First-principles data

[r²SCAN] ScCuGe [P-62m]: vibrational contribution to the entropy at 50 K = 6.3 J/(mol K), vibrational contribution to the entropy at 100 K = 27.6 J/(mol K), vibrational contribution to the entropy at 200 K = 66.6 J/(mol K), vibrational contribution to the entropy at 298 K = 93.6 J/(mol K), vibrational contribution to the entropy at 600 K = 144.0 J/(mol K), vibrational contribution to the entropy at 1000 K = 181.8 J/(mol K)
[r²SCAN] ordered MgSe0.5S0.5 [R-3m, #166]: vibrational contribution to the entropy at 50 K = 3.4 J/(mol K), vibrational contribution to the entropy at 100 K = 15.8 J/(mol K), vibrational contribution to the entropy at 200 K = 40.4 J/(mol K), vibrational contribution to the entropy at 298 K = 58.0 J/(mol K), vibrational contribution to the entropy at 600 K = 91.4 J/(mol K), vibrational contribution to the entropy at 1000 K = 116.6 J/(mol K)
[r²SCAN] Ti6CN [P-31c, #163]: vibrational contribution to the entropy at 50 K = 7.2 J/(mol K), vibrational contribution to the entropy at 100 K = 38.4 J/(mol K), vibrational contribution to the entropy at 200 K = 112.0 J/(mol K), vibrational contribution to the entropy at 298 K = 172.0 J/(mol K), vibrational contribution to the entropy at 600 K = 296.8 J/(mol K), vibrational contribution to the entropy at 1000 K = 395.2 J/(mol K)
[r²SCAN] SrSbF7 [P-1, #2]: vibrational contribution to the entropy at 50 K = 27.9 J/(mol K), vibrational contribution to the entropy at 100 K = 79.2 J/(mol K), vibrational contribution to the entropy at 200 K = 171.0 J/(mol K), vibrational contribution to the entropy at 298 K = 240.3 J/(mol K), vibrational contribution to the entropy at 600 K = 380.7 J/(mol K), vibrational contribution to the entropy at 1000 K = 491.4 J/(mol K)
[r²SCAN] TaBe3 [R-3m, #166]: vibrational contribution to the entropy at 50 K = 2.8 J/(mol K), vibrational contribution to the entropy at 100 K = 12.4 J/(mol K), vibrational contribution to the entropy at 200 K = 36.0 J/(mol K), vibrational contribution to the entropy at 298 K = 60.0 J/(mol K), vibrational contribution to the entropy at 600 K = 117.2 J/(mol K), vibrational contribution to the entropy at 1000 K = 165.2 J/(mol K)
[r²SCAN] Si2BAs [I-42d, #122]: vibrational contribution to the entropy at 50 K = 2.8 J/(mol K), vibrational contribution to the entropy at 100 K = 14.0 J/(mol K), vibrational contribution to the entropy at 200 K = 42.8 J/(mol K), vibrational contribution to the entropy at 298 K = 69.2 J/(mol K), vibrational contribution to the entropy at 600 K = 128.0 J/(mol K), vibrational contribution to the entropy at 1000 K = 176.4 J/(mol K)
[r²SCAN] LiErGe [P-62m]: vibrational contribution to the entropy at 50 K = 10.5 J/(mol K), vibrational contribution to the entropy at 100 K = 32.4 J/(mol K), vibrational contribution to the entropy at 200 K = 68.4 J/(mol K), vibrational contribution to the entropy at 298 K = 94.2 J/(mol K), vibrational contribution to the entropy at 600 K = 143.7 J/(mol K), vibrational contribution to the entropy at 1000 K = 181.2 J/(mol K)
[r²SCAN] Mg6Ge2Si [Immm, #71]: vibrational contribution to the entropy at 50 K = 13.5 J/(mol K), vibrational contribution to the entropy at 100 K = 63.9 J/(mol K), vibrational contribution to the entropy at 200 K = 170.1 J/(mol K), vibrational contribution to the entropy at 298 K = 248.4 J/(mol K), vibrational contribution to the entropy at 600 K = 397.8 J/(mol K), vibrational contribution to the entropy at 1000 K = 511.2 J/(mol K)